Within r²SCAN, Nd5GaSb3 in P63/mcm is found to have a cell volume (18 atoms) of 513.5 Å³.
Sc2Fe2Ge2C in C2/m was studied in r²SCAN, where its cell volume (14 atoms) equals 206.6 Å³.
Within MACE-MPA-0+D3(BJ) (machine-learned potential), KAg2VO4 in I-42m is found to have a cell volume (16 atoms) of 247.1 Å³ and a volume per atom of 15.44 Å³.
Cs2U2O7 in C2/m was studied in vdW-DF2, where its cell volume equals 467.5 Å³ and its number of formula units Z equals 2.
Within r²SCAN, Gd2GeB2O8 in P21/c is found to have a cell volume of 558.5 Å³ and a number of formula units Z of 4.
Within MACE-MPA-0+D3(BJ) (machine-learned potential), BaSrTlTaO6 in F-43m is found to have a cell volume (40 atoms) of 599.6 Å³.
SrHfSb in I4/mmm was studied in PBEsol, where its cell volume (Z = 4) equals 339.5 Å³ and its volume per atom equals 28.29 Å³.
SiO2 in C2/c was studied in PBEsol, where its cell volume equals 1748 Å³, its number of formula units Z equals 48 and its volume per atom equals 12.14 Å³.
Within PET-MAD-S 1.6 (machine-learned potential), CsLiPdH2 in I4mm is found to have a cell volume (Z = 2) of 198.4 Å³.
ScCuS2 in R-3m was studied in PET-OMAD-S (machine-learned potential), where its cell volume (hexagonal axes, Z = 3) equals 253.0 Å³.
Within PBE, Ca4PrO(BO3)3 in Cm is found to have a cell volume (Z = 2) of 473.4 Å³.
Within r2SCAN+rVV10, K4Pd in Cmcm is found to have a cell volume of 1115 Å³ and a number of atoms in the cell of 20.
Within MACE-MPA-0 (machine-learned potential), CrZrTaC3 in Imm2 is found to have a cell volume (Z = 2) of 131.4 Å³.
half-Heusler LiZnN was studied in rVV10, where its cell volume (Z = 4) equals 121.3 Å³.
Within r²SCAN, Li2IrIn in F-43m is found to have a cell volume (16 atoms) of 245.8 Å³ and a volume per atom of 15.36 Å³.
CaPt2GaGe in P4/nmm was studied in r²SCAN, where its cell volume equals 186.7 Å³ and its number of atoms in the cell equals 10.
ZrNb2C2 in Immm was studied in LDA, where its cell volume equals 136.3 Å³, its number of atoms in the cell equals 10 and its volume per atom equals 13.63 Å³.
Nd3Si6N11 in P21/c was studied in r²SCAN, where its cell volume (Z = 2) equals 489.2 Å³.
Within PBEsol, LiBeN in P21/c is found to have a cell volume of 100.6 Å³ and a number of atoms in the cell of 12.
Ge4P3 in R-3m was studied in r2SCAN+rVV10, where its cell volume (hexagonal axes) equals 377.2 Å³ and its number of formula units Z equals 3.
Mn3SnO8 in P63mc was studied in r2SCAN+U, where its cell volume equals 263.3 Å³ and its number of atoms in the cell equals 24.
Cu2Al3 in I4/mmm was studied in PET-OMat-S (machine-learned potential), where its cell volume (Z = 2) equals 140.7 Å³.
GeIn2S2Te2 in R3m was studied in rev-vdW-DF2, where its cell volume (hexagonal axes, Z = 3) equals 539.2 Å³.
PtNi3Ge4 in Pm was studied in r²SCAN, where its cell volume equals 112.9 Å³ and its number of atoms in the cell equals 8.
Within PBEsol+U, Zn2ScAl3O8 in R-3m is found to have a cell volume (hexagonal axes, 42 atoms) of 410.0 Å³ and a volume per atom of 9.763 Å³.
Within LDA, CuAg2SnTe4 in I-42m is found to have a cell volume of 472.6 Å³ and a number of formula units Z of 2.
MgCdSi2As4 in P2221 was studied in r2SCAN+rVV10, where its cell volume equals 374.9 Å³ and its number of atoms in the cell equals 16.
IrNO2F6 in Cmmm was studied in rev-vdW-DF2, where its cell volume (20 atoms) equals 259.8 Å³.
Within r²SCAN, KNa2MnGa2O6(OH)4 in P1 is found to have a cell volume of 248.2 Å³ and a number of formula units Z of 1.
beta-Ti3Au in Pm-3n was studied in r²SCAN, where its cell volume equals 131.7 Å³ and its number of formula units Z equals 2.
PrPt2B in P6222 was studied in PBE, where its cell volume equals 211.4 Å³ and its number of atoms in the cell equals 12.
Within HSE06, SnGe in Pmna is found to have a cell volume (8 atoms) of 229.3 Å³ and a volume per atom of 28.67 Å³.